First-principles data

Formula, Symmetry, Method, Result
AcInN2, "P63/mmc, no. 194", DFT-r2SCAN, unit-cell volume (Z = 2) 127.8 Å³
Rb16Li8TlAl7H48, "C2/m, no. 12", r2SCANh, cell volume V 2368 Å³; number of atoms in the cell 160; volume per atom 14.80 Å³
Al3SbTe2, "C2/m, no. 12", HISS, unit cell volume 286.6 Å³; number of atoms in the cell 12; volume per atom 23.88 Å³
BaAl4S7, "Pmn21, no. 31", DFT-HSE06, unit cell volume 555.1 Å³; number of formula units Z 2; volume per atom 23.13 Å³
Cs4Au2AsP, "Amm2, no. 38", DFT (LDA), unit-cell volume 519.1 Å³; number of formula units Z 2
Ca2Pd4AuAs3, P-4m2, DFT-r2SCAN, unit-cell volume 192.4 Å³; number of formula units Z 1
Zr2TiN3, "P2/m, no. 10", PET-MAD-S 1.6 (machine-learned potential), volume of the conventional unit cell (12 atoms) 136.4 Å³
MgRh2Si, "Fm-3m, no. 225", HSE12, volume of the unit cell 207.3 Å³; number of atoms in the cell 16; volume per atom 12.95 Å³
L10 PdAu, "P4/mmm, no. 123", DFT-PBEsol, unit cell volume (2 atoms) 31.43 Å³
molybdomenite (lead selenite), -, MACE-MPA-0 (machine-learned potential), unit cell volume 170.7 Å³; number of formula units Z 2
NiCo2Ag, "P4/mmm, no. 123", PET-OMat-S (machine-learned potential), unit cell volume (4 atoms) 50.33 Å³; volume per atom 12.58 Å³
Sn2GeSi, P-4m2, PET-MAD-S 1.6 (machine-learned potential), cell volume 112.7 Å³; number of formula units Z 1
LiNd5Cu2Ta(SO4)6(TeO3)6, "P1, no. 1", r2SCAN+U, unit cell volume 878.8 Å³; number of atoms in the cell 63
TeSeO4, P42/n, HSE06+D3, unit cell volume (48 atoms) 720.5 Å³
LiAgSc2S4, I-4, r2SCAN+D3(BJ)-ATM, unit-cell volume 370.0 Å³; number of atoms in the cell 16
Cr2NiCu, "P4/mmm, no. 123", DFT-r2SCAN, cell volume V 48.20 Å³; number of formula units Z 1
CoRu2NiSi4, Pm, DFT-PBE, cell volume 103.0 Å³; number of atoms in the cell 8
HfTaSi, Pnma, DFT-PBEsol, volume of the unit cell (Z = 4) 206.5 Å³
defect chalcopyrite cadmium gallium telluride, -, r2SCAN+D3(BJ), conventional cell volume (14 atoms) 448.1 Å³; volume per atom 32.01 Å³
germanium diselenide, "Fdd2, no. 43", r2SCAN+rVV10, unit-cell volume 2100 Å³; number of formula units Z 24
zinc-blende tantalum monocarbide, -, PET-OMAD-S (machine-learned potential), unit cell volume 110.0 Å³; number of atoms in the cell 8; volume per atom 13.76 Å³
MgCo4(P2O7)4, "P1, no. 1", r2SCAN+U, cell volume V (41 atoms) 499.0 Å³; volume per atom 12.17 Å³
Ti3TaFe2NiIrAs4, "Pmm2, no. 25", DFT-r2SCAN, unit cell volume (12 atoms) 184.2 Å³
As2OSe2, "P4/nmm, no. 129", PBE+D3(BJ), volume of the conventional unit cell 184.9 Å³; number of formula units Z 2